Computed values

With r2SCAN meta-GGA, we obtain for ErMo6Se8 [R-3] an elongation of the equilibrium shape of 1.19, a flatness of the equilibrium shape of 1, a share of the equilibrium shape on its main form of face of 71 %, a mean surface energy of the equilibrium shape of 0.41 J/m², a formation energy of a 5 nm particle of -0.757 eV per atom and a sphericity of the equilibrium shape of 0.87. Calculations on CEu2F2N2 [#164] with r2SCAN meta-GGA yield an elongation of the equilibrium shape of 1.07, a flatness of the equilibrium shape of 1, a share of the equilibrium shape on its main form of face of 82 %, a mean surface energy of the equilibrium shape of 0.43 J/m², a formation energy of a 5 nm particle of -2.222 eV per atom and a sphericity of the equilibrium shape of 0.84.